Simulation summary

According to r2SCAN, LiSi2O2(AsO4) (C2/c) has a conventional cell volume of 435.2 Å³ and a number of formula units Z of 4.
According to r²SCAN+D4, P8Se12 (P-1) has a unit cell volume (20 atoms) of 573.2 Å³.
According to r2SCAN, Ba3Al2Ge3 (Cmcm) has a cell volume (32 atoms) of 928.3 Å³.
At the PBE+U level, Na3V4O8 (Pmmn) shows a unit-cell volume of 353.4 Å³ and a number of atoms in the cell of 30.